Calculations on CaCu2O4 in I4_1/a with r2SCAN+U yield a bulk modulus B0 of 131 GPa.

Calculations on Al4Sb3N in P-43m with r²SCAN yield a bulk modulus B0 of 73 GPa.